Calculated properties

## NaPuWMoO8 (space group I-4)
r²SCAN+U results
total magnetic moment: 5.00 μB/formula unit

## orthorhombic NdNiAl2 (space group Cmcm)
r²SCAN results
remark: other calculations of this phase find no net moment
net moment per formula unit: 3.60 μB

## cesium dichloroiodate (CsICl$_2$) (space group R$\bar{3}$m, #166)
rev-vdW-DF2 results
magnetic moment: 0.00 μB per formula unit

## GdOBr (space group P4/nmm)
LAK results
remark: other calculations of this phase find no net moment
net magnetic moment: 7.00 μB/formula unit